According to PBEsol, EuAg$_5$ in F$\bar{4}$3m, cubic has a conventional cell volume of 467.9 Å³ and a number of atoms in the cell of 24.
According to PBEsol, ScInN$_2$ in P4/mmm, tetragonal has a conventional cell volume of 47.51 Å³ and a number of formula units Z of 1.
At the r²SCAN+rVV10 level, YBiCl$_6$ in Amm2, orthorhombic shows a conventional cell volume (Z = 2) of 389.1 Å³ and a volume per atom of 24.32 Å³.
According to MACE-MPA-0 (machine-learned potential), LaBiAl$_2$O$_6$ in P$\bar{3}$m1, trigonal has a conventional cell volume (10 atoms) of 133.9 Å³.